DFT results

compound & space group & theory & cell volume [Å³] & number of atoms in the cell & volume per atom [Å³] \\
\hline
YScN$_{2}$ & P3m1 & PBEsol & 60.55 & 4 & 15.14 \\